According to v2-sregTM, ZrFeF₆ (space group Fm3̄m, No. 225) (remark: other calculations of this phase find no net moment) has a total magnetic moment per formula unit of 4.00 μB.

At the HSE06 level, Rh3NiAl2 (space group P4/mmm) (remark: another spin order may be lower) shows a total magnetic moment per formula unit of 1.93 μB.

At the r2SCAN level, KHf2S4 (space group Pnma) shows a total magnetic moment per formula unit of 0.00 μB.

According to r2SCAN+U, Fe₂Sr₂BaO₆ (space group I4/mmm, No. 139) has a total magnetic moment per formula unit of 0.00 μB.